Computed values

PBE0@PBE gives Al3SrBa2Si3H3 (R3) a computed electronic band gap of 1.67 eV. DFT (r2SCAN) gives lead fluoride (Fm-3m) (at p = 5 GPa) a computed electronic band gap of 4.83 eV. Experiment gives PbF2 (cubic, Fm-3m) at ambient pressure a band gap of 5.0 eV. hybrid DFT (HSE06) gives VTlCl3 (Pm-3m) a computed electronic band gap of 3.62 eV. DFT-PBE predicts that antimony (P6_3/mmc) has a computed electronic band gap of 0.00 eV. When Sb (amorphous) is measured, the band gap is 0.1 eV. HSE06@PBE gives marcasite-type ruthenium diphosphide (+3% equibiaxial strain in (100), other strain components zero) a computed electronic band gap of 1.06 eV. Measurements on unstrained RuP2 (Pnnm) find an optical gap of 1.0 eV (298 K, approximate, sintered sample, diffuse reflectance). hybrid DFT (HSE06) gives CuDyS2 (R-3m) (remark: 4f levels left out) a computed electronic band gap of 2.89 eV. hybrid DFT (HSE06) gives Nb6Ba3Si4O26 (P-62m) a computed electronic band gap of 3.87 eV. HSE06@PBE gives sodium azide (R-3m) (-0.8% (0001) biaxial strain) a computed electronic band gap of 5.25 eV.